First-principles data

| crystal | space group | case | method | result |
|---|---|---|---|---|
| trigonal V2Ag2MgBaO8 | P-3 | - | HSE12s | lowest zone-center optical phonon frequency (negative if imaginary) 44.64 1/cm |
| tetragonal ZnBeSi2Sb4 | I-4 | - | PET-MAD-S 1.6 (machine-learned potential) | lowest zone-center optical phonon frequency (negative if imaginary) 72.82 1/cm |
| Ta2CrIr | P4/mmm | -3.6% biaxial strain in the (001) plane, other dimensions held | r²SCAN | lowest zone-center optical phonon frequency (negative if imaginary) 122.7 1/cm |
| K3TaSeTe3 | R3m | - | GGA-PBEsol | lowest zone-center optical phonon frequency (negative if imaginary) 46.00 1/cm |
| tetragonal InRuZr2 | P4/mmm | - | PET-MAD-S 1.6 (machine-learned potential) | lowest zone-center optical phonon frequency (negative if imaginary) 73.21 1/cm |
| cubic AlAgLaSr | F-43m | - | MACE-MPA-0 (machine-learned potential) | lowest zone-center optical phonon frequency (negative if imaginary) 57.68 1/cm |
| orthorhombic VBaN3 | Cmcm | under 16 GPa | PET-MAD-S 1.6 (machine-learned potential) | lowest zone-center optical phonon frequency (negative if imaginary) -124.5 1/cm |
| monoclinic V3Ba2O9 | P21 | +1% biaxial strain parallel to (001), zero out-of-plane strain | r²SCAN | lowest zone-center optical phonon frequency (negative if imaginary) 47.22 1/cm |
| PtN2O2 | R-3m | - | rev-vdW-DF2 | lowest zone-center optical phonon frequency (negative if imaginary) 57.22 1/cm |
| SrCaCu4O6 | P21/m | - | SevenNet-l3i5 (machine-learned potential) | lowest zone-center optical phonon frequency (negative if imaginary) 57.19 1/cm |
| Hf6CuTe2 | P-62m | - | PET-MAD-S 1.6 (machine-learned potential) | lowest zone-center optical phonon frequency (negative if imaginary) 76.64 1/cm |
| tetragonal CuCsI2 | P4/nmm | - | r²SCAN | lowest zone-center optical phonon frequency (negative if imaginary) -53.97 1/cm |
| tetragonal SnAuAg | I4mm | - | HSE | lowest zone-center optical phonon frequency (negative if imaginary) 68.76 1/cm |
| tetragonal CdBeGeTe4 | I-4 | - | PET-MAD-S 1.6 (machine-learned potential) | lowest zone-center optical phonon frequency (negative if imaginary) 53.59 1/cm |
| chalcopyrite CdSiAs2 | I-42d | +2% biaxial strain in the (100) plane, other dimensions held | GGA-PBEsol | lowest zone-center optical phonon frequency (negative if imaginary) 48.95 1/cm |
| monoclinic La4S2TeSeH4 | C2/m | under biaxial strain of -0.75% in the (010) plane | GGA-PBEsol | lowest zone-center optical phonon frequency (negative if imaginary) 83.79 1/cm; orientationally averaged electronic relative permittivity εr,∞ 8.641; n∞ (orientational average) 2.939 |
| BaAg5 | F-43m | - | MACE-MPA-0 (machine-learned potential) | lowest zone-center optical phonon frequency (negative if imaginary) 36.15 1/cm |
| orthorhombic VNb3CN2 | Immm | - | GGA-PBEsol | lowest zone-center optical phonon frequency (negative if imaginary) 164.1 1/cm; electron-phonon coupling strength λ 0.714; mean free path of electrons at 300 K 3.058 nm |
| monoclinic Y2CaF8 | C2/m | - | r²SCAN | lowest zone-center optical phonon frequency (negative if imaginary) 58.69 1/cm |
| Rb3Cd2Cl7 | I4/mmm | - | r²SCAN | lowest zone-center optical phonon frequency (negative if imaginary) 29.28 1/cm |
| Sr2Au3Pb | R-3m | - | r²SCAN | lowest zone-center optical phonon frequency (negative if imaginary) 29.06 1/cm |
| CdZnIn4O8 | R3m | +1.6% biaxial strain in the (0001) plane, other dimensions held | GGA-PBEsol | lowest zone-center optical phonon frequency (negative if imaginary) 73.62 1/cm |
| MgZrGa2 | P4/mmm | - | GGA-PBEsol | lowest zone-center optical phonon frequency (negative if imaginary) 131.8 1/cm; phonon resistivity ρph perpendicular to c at T = 300 K 9.257 μΩ-cm; phonon-limited resistivity along the c axis at 300 K 7.864 μΩ-cm; electron-phonon coupling strength λ 0.212; mean free path of electrons at 300 K 17.40 nm |
| monoclinic ordered LaAl0.25Ga0.75 | Cm | under biaxial strain of -1% in the (001) plane | r²SCAN | lowest zone-center optical phonon frequency (negative if imaginary) 68.48 1/cm |
| orthorhombic Nb3B4 | Immm | - | HSE | lowest zone-center optical phonon frequency (negative if imaginary) 202.7 1/cm |
| tetragonal ordered In0.4Ga0.4Al0.2As | I-4m2 | - | GGA-PBEsol | lowest zone-center optical phonon frequency (negative if imaginary) 45.86 1/cm |
| wurtzite Si0.5Ge0.5 | - | under 2 GPa | WC | lowest zone-center optical phonon frequency (negative if imaginary) 61.68 1/cm |
| trigonal Zr4Si2CN | P-3m1 | lattice fixed to that of Ti4Si2CN | HSE | lowest zone-center optical phonon frequency (negative if imaginary) 122.5 1/cm |
| monoclinic HgPSeS2 | C2/m | - | r²SCAN+D3(BJ) | lowest zone-center optical phonon frequency (negative if imaginary) -59.07 1/cm |
| tetragonal SnGeSi4 | I-4m2 | - | GFN1-xTB (tight binding) | lowest zone-center optical phonon frequency (negative if imaginary) 57.12 1/cm |
| RuSbAs | Pmn21 | on the lattice of NiSbAs | GGA-PBEsol | lowest zone-center optical phonon frequency (negative if imaginary) 66.05 1/cm |
| ScAgS2 | R-3m | - | r²SCAN | lowest zone-center optical phonon frequency (negative if imaginary) 57.32 1/cm; orientationally averaged electronic relative permittivity εr,∞ 6.412; n∞ (orientational average) 2.532; optical birefringence (extraordinary minus ordinary) 0.144 |